At the r²SCAN + spin-orbit coupling level, Cs2N2O5 [Ima2] shows a valence spin splitting of 6 meV and a conduction spin splitting of 0.00 meV.

According to r²SCAN + spin-orbit coupling, C3H6N8O3 [P2_1/c] has a valence spin splitting of 0.00 meV, a valence spin splitting coefficient α of 0.00 eV Å, a conduction spin splitting of 0.00 meV and a conduction spin splitting coefficient α of 0.00 eV Å.

At the r²SCAN + spin-orbit coupling level, Ta3LaSr2O11 [Immm] shows a valence spin splitting of 0.00 meV, a valence spin splitting coefficient α of 0.00 eV Å, a conduction spin splitting of 0.00 meV and a conduction spin splitting coefficient α of 0.00 eV Å.

At the r²SCAN + spin-orbit coupling level, Al11AgO17 [Cmcm] shows a valence spin splitting of 0.00 meV, a valence spin splitting coefficient α of 0.00 eV Å, a conduction spin splitting of 0.00 meV and a conduction spin splitting coefficient α of 0.00 eV Å.

According to r²SCAN + spin-orbit coupling, PdLiF3 [Immm] has a valence spin splitting of 0.00 meV, a valence spin splitting coefficient α of 0.00 eV Å, a conduction spin splitting of 0.00 meV and a conduction spin splitting coefficient α of 0.00 eV Å.

At the r²SCAN + spin-orbit coupling level, ZnCl2 [P42/nmc] shows a valence spin splitting of 0.00 meV, a valence spin splitting coefficient α of 0.00 eV Å, a conduction spin splitting of 0.00 meV and a conduction spin splitting coefficient α of 0.00 eV Å.

According to r²SCAN + spin-orbit coupling, garnet-type V3Sc2Na3O12 has a valence spin splitting of 0.00 meV, a valence spin splitting coefficient α of 0.00 eV Å, a conduction spin splitting of 0.00 meV and a conduction spin splitting coefficient α of 0.00 eV Å.

According to r²SCAN + spin-orbit coupling, Cd5Rb2As4 [Cmcm] has a valence spin splitting of 0.00 meV, a valence spin splitting coefficient α of 0.00 eV Å, a conduction spin splitting of 0.00 meV and a conduction spin splitting coefficient α of 0.00 eV Å.

According to r²SCAN + spin-orbit coupling, C10H16ClCuN4S2 [C2/c] has a valence spin splitting of 0.00 meV, a valence spin splitting coefficient α of 0.00 eV Å, a conduction spin splitting of 0.00 meV and a conduction spin splitting coefficient α of 0.00 eV Å.

According to r²SCAN + spin-orbit coupling, BaK2Br6 [P-1] has a valence spin splitting of 0.00 meV, a valence spin splitting coefficient α of 0.00 eV Å, a conduction spin splitting of 0.00 meV and a conduction spin splitting coefficient α of 0.00 eV Å.

At the r²SCAN + spin-orbit coupling level, C9H6FNO2 [P21/c] shows a valence spin splitting of 0.00 meV, a valence spin splitting coefficient α of 0.00 eV Å, a conduction spin splitting of 0.00 meV and a conduction spin splitting coefficient α of 0.00 eV Å.

At the r²SCAN + spin-orbit coupling level, Cs2Ag2TiTe4 [C222] shows a valence spin splitting of 15 meV, a valence spin splitting coefficient α of 0.19 eV Å, a conduction spin splitting of 0.00 meV and a conduction spin splitting coefficient α of 0.10 eV Å.

At the r²SCAN + spin-orbit coupling level, LiHP2O6 [C2/c] shows a valence spin splitting of 0.00 meV, a valence spin splitting coefficient α of 0.00 eV Å, a conduction spin splitting of 0.00 meV and a conduction spin splitting coefficient α of 0.00 eV Å.

According to r²SCAN + spin-orbit coupling, Rb5OBrCl2 [Immm] has a valence spin splitting of 0.00 meV, a valence spin splitting coefficient α of 0.00 eV Å, a conduction spin splitting of 0.00 meV and a conduction spin splitting coefficient α of 0.00 eV Å.

At the r²SCAN + spin-orbit coupling level, Tl3K2RbI6 [C2/m] shows a valence spin splitting of 0.00 meV, a valence spin splitting coefficient α of 0.00 eV Å, a conduction spin splitting of 0.00 meV and a conduction spin splitting coefficient α of 0.00 eV Å.

At the r²SCAN + spin-orbit coupling level, BaCd2As2S6 [Cmce] shows a valence spin splitting of 0.00 meV, a valence spin splitting coefficient α of 0.00 eV Å, a conduction spin splitting of 0.00 meV and a conduction spin splitting coefficient α of 0.00 eV Å.

According to r²SCAN + spin-orbit coupling, Ca(N3)2·2H2O [P2_1/c] has a valence spin splitting of 0.00 meV, a valence spin splitting coefficient α of 0.00 eV Å, a conduction spin splitting of 0.00 meV and a conduction spin splitting coefficient α of 0.00 eV Å.

At the r²SCAN + spin-orbit coupling level, RbSO2Br [Pmmn] shows a valence spin splitting of 0.00 meV, a valence spin splitting coefficient α of 0.00 eV Å, a conduction spin splitting of 0.00 meV and a conduction spin splitting coefficient α of 0.00 eV Å.

According to r²SCAN + spin-orbit coupling, Rb2Y2Se3S [P3m1] has a valence spin splitting of 0.00 meV and a conduction spin splitting of 0.00 meV.

According to r²SCAN + spin-orbit coupling, ScBi3O6 [P2_1/c] has a valence spin splitting of 0.00 meV, a valence spin splitting coefficient α of 0.00 eV Å, a conduction spin splitting of 0.00 meV and a conduction spin splitting coefficient α of 0.00 eV Å.

According to r²SCAN + spin-orbit coupling, 2H-NbLiS2 has a valence spin splitting of 0.00 meV, a valence spin splitting coefficient α of 0.00 eV Å, a conduction spin splitting of 0.00 meV and a conduction spin splitting coefficient α of 0.00 eV Å.

At the r²SCAN + spin-orbit coupling level, SrGa2P4O14 [P-1] shows a valence spin splitting of 0.00 meV, a valence spin splitting coefficient α of 0.00 eV Å, a conduction spin splitting of 0.00 meV and a conduction spin splitting coefficient α of 0.00 eV Å.

At the r²SCAN + spin-orbit coupling level, Ba3Sc2O5Te [P4/mmm] shows a valence spin splitting of 0.00 meV, a valence spin splitting coefficient α of 0.00 eV Å, a conduction spin splitting of 0.00 meV and a conduction spin splitting coefficient α of 0.00 eV Å.

According to r²SCAN + spin-orbit coupling, BeCN2 [I-42d] has a valence spin splitting of 0.00 meV and a conduction spin splitting of 0.00 meV.

At the r²SCAN + spin-orbit coupling level, C4H4N2OS [P2_1/c] shows a valence spin splitting of 0.00 meV, a valence spin splitting coefficient α of 0.00 eV Å, a conduction spin splitting of 0.00 meV and a conduction spin splitting coefficient α of 0.00 eV Å.

According to r²SCAN + spin-orbit coupling, In2Ag2SeS3 [C2] has a valence spin splitting of 1 meV, a valence spin splitting coefficient α of 0.14 eV Å, a conduction spin splitting of 1 meV and a conduction spin splitting coefficient α of 0.18 eV Å.

At the r²SCAN + spin-orbit coupling level, VZn2IO7 [Pc] shows a valence spin splitting of 0.00 meV, a conduction spin splitting of 11 meV and a conduction spin splitting coefficient α of 0.11 eV Å.

According to r²SCAN + spin-orbit coupling, C14H20O5 [P2_1] has a valence spin splitting of 1 meV and a conduction spin splitting of 0.00 meV.

At the r²SCAN + spin-orbit coupling level, Ba2SeS [Pmmn] shows a valence spin splitting of 0.00 meV, a valence spin splitting coefficient α of 0.00 eV Å, a conduction spin splitting of 0.00 meV and a conduction spin splitting coefficient α of 0.00 eV Å.

According to r²SCAN + spin-orbit coupling, CaKPO4 [Pnma] has a valence spin splitting of 0.00 meV, a valence spin splitting coefficient α of 0.00 eV Å, a conduction spin splitting of 0.00 meV and a conduction spin splitting coefficient α of 0.00 eV Å.

At the r²SCAN + spin-orbit coupling level, ScAg2YSe4 [P2/m] shows a valence spin splitting of 0.00 meV, a valence spin splitting coefficient α of 0.00 eV Å, a conduction spin splitting of 0.00 meV and a conduction spin splitting coefficient α of 0.00 eV Å.

At the r²SCAN + spin-orbit coupling level, RbH3Se2O6 [P2_12_12_1] shows a valence spin splitting of 0.00 meV, a conduction spin splitting of 7 meV and a conduction spin splitting coefficient α of 0.06 eV Å.